Simulation summary

crystal  symmetry  method  lowest ω_opt(Γ) (< 0 if imaginary) [cm-1]
Be2HgZnS4 (beryllium mercury zinc sulfide)  Cm, monoclinic  r²SCAN  37.36